## V2O11Se2 (C2/c), F substitutional on O, 8f (0.15, 0.12, 0.91)
r²SCAN with HSE06 band edges results
remark: further charges may be stable
zero-phonon line (ZPL) for hole capture at q = 0: 2.42 eV
Franck–Condon shift for hole capture at charge 0: 0.74 eV
average phonon energy ⟨ħω⟩ for hole trapping at a defect of charge 0: 89 meV
S (Huang–Rhys, lower bound) for h⁺ capture at q = 0: 8.4
classical activation barrier to radiationless hole capture at a centre of charge 0: 0.96 eV
peak photon energy emitted if hole capture by the 0 charge state is radiative: 1.68 eV

## titanium nickel tin (100)/Ba2ZrO4(001) heterojunction
r²SCAN+rVV10 with HSE06 band edges results
valence band offset of the film with respect to the substrate: 2.18 eV
conduction band offset of the film with respect to the substrate: -1.83 eV

## Ba3Ru2O9 (barium ruthenium oxide) (R-3c)
r2SCAN meta-GGA results
remark: may be too low, without LO-TO splitting
largest phonon frequency in the Brillouin zone: 762 cm-1

## AgScO2(0001)/ruthenium diarsenide (001) heterojunction, coincidence cell 2
r²SCAN+rVV10 with HSE06 band edges results
valence band offset of the film with respect to the substrate: -0.529 eV
conduction band offset of the film with respect to the substrate: 2.00 eV

## C7H6CuIN4 (C2)
r²SCAN+rVV10 results
average electron effective mass: 9.30 m0

## high-pressure clinoenstatite (MgSiO3) (C2/c), Li substitutional on Mg, on the 4e position, fractional coordinates 0, 0.73, 0.25
r²SCAN with HSE06 band edges results
remark: further charges may be stable
unpaired-electron count n_unp at a net charge of 0: 1
unpaired-electron count n_unp at a net charge of -1: 0.00

## Pt2Si (platinum silicide) (I4/mmm)
r2SCAN meta-GGA results
plasma energy ħω_p along a: 6.2 eV
ω_p (E ∥ c): 9.4 eV

## cubic cadmium selenide (110)/KAgO(101) stack
r²SCAN+rVV10 results
ideal work of separation: 0.57 J/m2
shortest nearest-neighbor distance across the interface: 2.20 Å
dipole-induced potential shift at the interface: 2.36 eV